Simulation summary

[DFT-PBEsol] Ba2Zn4Bi3P [C222], -1.5% biaxial strain in the (001) plane: min. optical phonon freq. at Γ (imag. as negative) = 45.76 cm⁻¹
[Boltzmann equation in r2SCAN+rVV10] InGa3As4 [I-42m], temperature: 300: average lattice thermal conductivity at 300 K (r2SCAN+rVV10) = 22.1 W/(m·K), 300 K lattice thermal conductivity (LTC) in the lowest-κ direction from r2SCAN Boltzmann transport calculations = 21.01 W/(m·K), r2SCAN Boltzmann-transport lattice thermal conductivity anisotropy (highest/lowest direction) at 300 K = 1.07, mean relative spectral width of the phonon modes at 300 K from Boltzmann transport theory at the r²SCAN level = 0.65 %, fractional contribution of intermode tunnelling to κph at T = 300 K from the phonon Boltzmann equation in r2SCAN = 0.69 %
[DFT-HSE06] Co2V2O7 [P2_1/c]: electronic part of the relative permittivity (εel) = 4.48, optical refractive index = 2.12, birefringence magnitude = 0.129, electronic zero-frequency reflectivity R(0) = 0.128, clamped-ion polarisability = 16.5 Å³ per formula unit
[HSE06 with spin–orbit coupling] ε-Ag2V4O11: Seebeck coefficient α at 900 K without doping = -520 μV K⁻¹
[r2SCAN+U] DyCu3Mn4O12 [Im-3]: magnetic moment at the copper sites with 4f moments omitted = -0.64 μB, magnetic moment at the manganese sites with 4f moments omitted = 2.88 μB, magnetic moment at the oxygen sites with 4f moments omitted = -0.10 μB
[DFT-r2SCAN] Y3Ga3Ge2 [Cmcm]: reflectivity (450 nm) = 49 %, reflectivity (550 nm) = 50 %, reflectivity (633 nm) = 51 %, reflectivity (650 nm) = 50 %
[r2SCAN shifted to the HSE06 gap] LaIrO3 [Pnma]: a-axis refractive index at 589 nm = 2.94, RI at 589 nm (along b) = 2.82, c-axis refractive index at 589 nm = 2.88
[DFT-HSE06] YF3 [Pnma], interstitial sulfur (S_i) diffusion, orthorhombic, q=-2: migration barrier within the (1 0 0) plane = 1.02 eV
[DFT-r2SCAN] Pd3S8 [R-3]: reflectivity (450 nm) = 22 %, reflectivity (550 nm) = 28 %, reflectivity (633 nm) = 51 %, reflectivity (650 nm) = 54 %
[r2SCAN+U+rVV10] CoTa2F12 [P-1]: elastic stiffness C24 = 0.6 GPa, elastic stiffness C25 = -0.9 GPa, elastic stiffness C26 = 0.7 GPa, elastic stiffness C34 = -0.6 GPa, elastic stiffness C35 = -3.2 GPa, elastic stiffness C36 = 1.8 GPa
[EAM (force field)] CoNi8 [I4/mmm]: min. optical phonon freq. at Γ (imag. as negative) = 176.0 cm⁻¹
[r2SCAN+rVV10] C8H12O5 [P-1]: valence-band separation Ev1 − Ev2 = 0.00 eV
[HSE06 with spin–orbit coupling] Cu2CdSnSe2S2 [C2]: largest principal value of the undoped σ/τ tensor at 600 K = 0.0014 ×10¹⁸ per Ω m s, largest principal value of the undoped σ/τ tensor at 900 K = 0.038 ×10¹⁸ per Ω m s, electrical conductivity divided by relaxation time (undoped, second-best conducting axis, 600 K) = 0.0012 ×10¹⁸ per Ω m s, electrical conductivity divided by relaxation time (undoped, second-best conducting axis, 900 K) = 0.035 ×10¹⁸ per Ω m s, smallest eigenvalue of the σ/τ tensor at zero doping and 600 K = 0.0012 ×10¹⁸ per Ω m s, smallest eigenvalue of the σ/τ tensor at zero doping and 900 K = 0.034 ×10¹⁸ per Ω m s
[r2SCAN with spin–orbit coupling] wurtz-kesterite Ag2CdSnS4 (remark: The undoped crystal's own electrons and holes change the coefficient by 10 μV/K or more up to 10¹⁸ per cm³ at 900 K, and the second set's often at heavier doping and lower temperature too. Those values hang on the gap, and on giving electrons and holes the same relaxation time. r2SCAN usually makes a gap too narrow. HSE06 gives these bands a gap of 1.59 eV): Seebeck coefficient α at 600 K without doping = -627 μV K⁻¹, Seebeck coefficient α at 900 K without doping = -423 μV K⁻¹
[r2SCAN+rVV10] Pm-3m LaSn3(100) on I4/mmm Ba4As2O(001): shortest interatomic distance across the interface = 2.77 Å, interface dipole Δ = 1.36 eV
[DFT-HSE06] CsAgYCl5 [C2/c]: computed electronic band gap = 4.8 eV